DFT results

triclinic Cu<sub>7</sub>O<sub>4</sub>(TeO<sub>4</sub>)<sub>2</sub>(SO<sub>4</sub>)<sub>2</sub> (P-1) / r2SCAN / mean Bader basin volume V<sub>Bader</sub> of Cu 9.7 Å³ / mean Bader basin volume V<sub>Bader</sub> of Te 17.9 Å³ / mean Bader basin volume V<sub>Bader</sub> of S 3.5 Å³ / mean Bader basin volume V<sub>Bader</sub> of O 13.9 Å³
La2MoO6 (I41/acd), holes / HSE06 with spin–orbit coupling / absolute Seebeck coefficient S(T = 300 K) at doping level N = 1e+18 cm⁻³ 751 uV/K / absolute Seebeck coefficient S(T = 300 K) at doping level N = 1e+19 cm⁻³ 553 uV/K / absolute Seebeck coefficient S(T = 300 K) at doping level N = 1e+20 cm⁻³ 355 uV/K / absolute Seebeck coefficient S(T = 300 K) at doping level N = 1e+21 cm⁻³ 162 uV/K
rhombohedral YCu<sub>9</sub>In<sub>2</sub> (R-3m) / r2SCAN / Y 4d partial density of states at the Fermi level per eV per Y atom 1.01 / Cu 3d partial density of states at the Fermi level per eV per Cu atom 0.12 / In 5s partial density of states at the Fermi level per eV per In atom 0.066 / In 5p partial density of states at the Fermi level per eV per In atom 0.48
orthorhombic Ti<sub>5</sub>Ge<sub>4</sub> (Pnma) / PBEsol / critical temperature for superconductivity with Coulomb parameter μ* = 0.10 0.00 K / critical temperature for superconductivity with Coulomb parameter μ* = 0.16 0.00 K
paramontroseite vanadium(IV) oxide, V 2p photoelectron line, reference: vanadium, in space group 229 / r2SCAN / Fermi-level-referenced binding energy (BE) 513.05 eV / binding energy shift ΔE<sub>B</sub> 0.95 eV / initial-state term of the binding energy shift ΔE<sub>B</sub> 1.93 eV / screening contribution to the core-level shift -0.99 eV
6H-perovskite Ba<sub>3</sub>BiRu<sub>2</sub>O<sub>9</sub> / r2SCAN / Bader partial charge averaged over Ba sites 1.62 e / Bader partial charge averaged over Bi sites 2.02 e / Bader partial charge averaged over Ru sites 1.92 e / Bader partial charge averaged over O sites -1.19 e
triclinic Cs<sub>2</sub>CoNbS<sub>4</sub> (P-1) / r²SCAN+rVV10 shifted to the HSE06 gap / refractive index at 589 nm approximately along c* 2.08 / refractive index at 589 nm in a direction 22° from the a axis 2.12 / refractive index n at 40° from [010] (λ = 589 nm) 2.50
triclinic tellurium(IV) oxide (TeO<sub>2</sub>) (P-1) / r²SCAN+rVV10 / stiffness matrix element C<sub>45</sub> -1.4 GPa / stiffness matrix element C<sub>46</sub> 16.5 GPa / stiffness matrix element C<sub>56</sub> 1.8 GPa
CuTi2O5 (C2/c), at 300 K / r2SCAN / a-axis lattice thermal conductivity 5.0 W/(m K) / lattice contribution to the b-axis thermal conductivity 4.8 W/(m K) / κ<sub>L</sub> along c 6.9 W/(m K)
monoclinic IrPdB (P2<sub>1</sub>/m) / r2SCAN / optical dielectric constant (real part, 633 nm) -2.4 / imaginary part of the dielectric constant at a wavelength of 633 nm 18
orthorhombic Cr<sub>6</sub>RuIr<sub>5</sub> (Immm) / r2SCAN / asymmetry parameter η of the Ru EFG tensor 0.07
monoclinic MgCd<sub>2</sub>Te<sub>3</sub> (Cc) / HSEsol / volume 33.7 Å³ per atom
RbK2Ag3C6 (C2/m) / r2SCAN / orientationally averaged effective hole mass (harmonic average) 1.011 m0 / isotropic shear modulus μ (Hill approximation) 14.76 GPa / VRH Young's modulus 38.23 GPa / energy of mixing ΔE<sub>mix</sub> (reference states: KAgC<sub>2</sub> and RbAgC<sub>2</sub>, both in space group P4/mmm) 3.195 meV per atom / Voigt-Reuss-Hill Poisson ratio ν<sub>VRH</sub> 0.295 / polycrystalline longitudinal elastic wave velocity v<sub>l</sub> 4.045 km s⁻¹
orthorhombic Mn<sub>2</sub>FeNi (Cmmm) / r2SCAN (remark: doubtful: it includes the strain energy of another functional's geometry) / formation energy from the elements 0.37 eV/atom
tetragonal Hf<sub>3</sub>MoN<sub>4</sub> (I4/mmm) / PBEsol / density of states within about 0.2 eV of the Fermi energy 0.515 states/eV per atom / isotropic shear modulus μ (Hill approximation) 136.3 GPa / VRH Young's modulus 354.5 GPa / C<sub>11</sub> 609.4 GPa / C<sub>12</sub> 148.3 GPa / C<sub>13</sub> 116.0 GPa
PdAl3 (P21/m), Si substituting for Al (3-fold site), 1 in 36 / PET-MAD-S 1.6 (machine-learned potential) (remark: doubtful) / substitutional energy 1.11 eV